Ta3WRu2 [P4/mmm], neutral Ta vacancy (8-fold site), 24-atom cell, from the pure elements / r²SCAN / formation enthalpy: 1.6 eV